First-principles data

sulvanite-type copper vanadium selenide / DFT-r2SCAN (remark: signs depend on the cell's orientation) / lattice contribution to the linear electro-optic coefficient r41 -0.24 pm/V